Simulation summary

## GaTaO4 in C2/m
r²SCAN results
formation energy: -2.68 eV/atom

## CaSn2Sb2 in R-3m
r2SCAN+rVV10 results
permittivity at 633 nm (ε1): 22
permittivity at 633 nm (ε2): 24

## Bi2Si2O7 in Fd-3m
r2SCANh results
computed band gap: 3.77 eV

## W2C(010)/BAs(110) stack
r2SCAN+rVV10 results
remark: this method failed a lab check: work of separation
work of separation: 3.82 J/m²